First-principles data

| Compound | Symmetry | Functional | Result |
|---|---|---|---|
| Hf3Zr2In | Cmmm | r2SCAN | elastic constant (C44) 60.3 GPa; elastic constant (C55) 83.0 GPa; elastic constant (C66) 56.7 GPa |
| TaFeNiAl | F-43m | HSE06 | calculated gap of one spin 1.25 eV |